monoclinic Na2SnS2F2 in C2/m by r2SCAN shifted to the HSE06 gap => refractive index at 589 nm (at 57° from a) 1.78, refractive index at 589 nm (at 26° from c) 2.06, refractive index at 589 nm (along b) 2.17
tetragonal Cs2CuFeBr6 in I4/mmm by r2SCAN+U+rVV10 shifted to the HSE06 gap => refractive index at 589 nm (across c) 2.21, refractive index at 589 nm (along c) 0.95
C14H32I4P2Se2 in P-1 by r2SCAN+rVV10 shifted to the HSE06 gap => refractive index at 589 nm (nearly perpendicular to the ac plane) 1.75, refractive index at 589 nm (at 33° from a) 1.81, refractive index at 589 nm (at 43° from c) 2.71
Ba2NdPaAs4 in P2/m by r2SCAN+rVV10 shifted to the HSE06 gap => refractive index at 589 nm (at 25° from a) 3.36, refractive index at 589 nm (at 44° from c) 3.21, refractive index at 589 nm (along b) 3.51
Na2Pb3Te4 in C2/m by r2SCAN+rVV10 shifted to the HSE06 gap => refractive index at 589 nm (at 53° from c) 3.19, refractive index at 589 nm (at 15° from a) 4.36, refractive index at 589 nm (along b) 4.59
monoclinic BaYCr2O8 in C2 by r2SCAN+U shifted to the HSE06 gap => refractive index at 589 nm (at 10° from c) 0.83, refractive index at 589 nm (along b) 1.23, refractive index at 589 nm (nearly perpendicular to the bc plane) 1.57
C10H16N6S in P-1 by r2SCAN+rVV10 shifted to the HSE06 gap => refractive index at 589 nm (at 39° from a) 1.68, refractive index at 589 nm (at 26° from c) 1.77, refractive index at 589 nm (at 51° from a) 1.92
AgBiCoF6 in P-31c by r2SCAN+U shifted to the HSE06 gap => refractive index at 589 nm (across c) 1.72, refractive index at 589 nm (along c) 1.65
trigonal CsHgCrBr6 in P312 by r2SCAN+U+rVV10 shifted to the HSE06 gap => refractive index at 589 nm (across c) 2.01, refractive index at 589 nm (along c) 1.94
orthorhombic Cs2PbBr3F in Immm by r2SCAN shifted to the HSE06 gap + spin-orbit coupling => refractive index at 589 nm (along a) 1.78, refractive index at 589 nm (along b) 2.20, refractive index at 589 nm (along c) 1.95
rhombohedral Pb2DyUS6 in R3 by r2SCAN+rVV10 shifted to the HSE06 gap => refractive index at 589 nm (across c) 3.02, refractive index at 589 nm (along c) 2.88
C8H18N2NiP2S2 in P21/c by r2SCAN+rVV10 shifted to the HSE06 gap => refractive index at 589 nm (at 46° from c) 1.75, refractive index at 589 nm (along b) 1.75, refractive index at 589 nm (at 24° from a) 1.98
monoclinic Li2PbHgF8 in C2/m by r2SCAN shifted to the HSE06 gap => refractive index at 589 nm (along b) 1.55, refractive index at 589 nm (along c) 1.62, refractive index at 589 nm (along a) 1.66
tetragonal Ac2RuO5 in I4/m by r2SCAN shifted to the HSE06 gap => refractive index at 589 nm (across c) 2.46, refractive index at 589 nm (along c) 2.74
tetragonal RbK2SeF in P4/mmm by r2SCAN+rVV10 shifted to the HSE06 gap => refractive index at 589 nm (across c) 1.89, refractive index at 589 nm (along c) 1.92
tetragonal gold(I) chloride (AuCl) in I4_1/amd by r2SCAN shifted to the HSE06 gap + spin-orbit coupling => refractive index at 589 nm (across c) 2.56, refractive index at 589 nm (along c) 2.70
rhombohedral Rb2U3HfO12 in R-3m by r2SCAN shifted to the HSE06 gap => refractive index at 589 nm (across c) 2.00, refractive index at 589 nm (along c) 1.99
orthorhombic C4H16Cl6N2Sn in Pnnm by r2SCAN+rVV10 shifted to the HSE06 gap => refractive index at 589 nm (along a) 1.67, refractive index at 589 nm (along b) 1.68, refractive index at 589 nm (along c) 1.68
KCaNpBr6 in P-31c by r2SCAN+rVV10 shifted to the HSE06 gap => refractive index at 589 nm (across c) 1.74, refractive index at 589 nm (along c) 1.71
rhombohedral K3Sc3TcO8 in R-3m by r2SCAN shifted to the HSE06 gap => refractive index at 589 nm (across c) 1.97, refractive index at 589 nm (along c) 1.82
orthorhombic LaAuS2 in Pbcm by r2SCAN shifted to the HSE06 gap => refractive index at 589 nm (along a) 3.06, refractive index at 589 nm (along b) 3.09, refractive index at 589 nm (along c) 3.45
trigonal Na4Ti5O12 by r2SCAN shifted to the HSE06 gap => refractive index at 589 nm (across c) 2.22, refractive index at 589 nm (along c) 2.15
trigonal Sc2In4O9 in P-3c1 by r2SCAN shifted to the HSE06 gap => refractive index at 589 nm (across c) 2.06, refractive index at 589 nm (along c) 2.00
tetragonal MgTi2O4 in I4_1/a by r2SCAN+U shifted to the HSE06 gap => refractive index at 589 nm (across c) 2.25, refractive index at 589 nm (along c) 2.33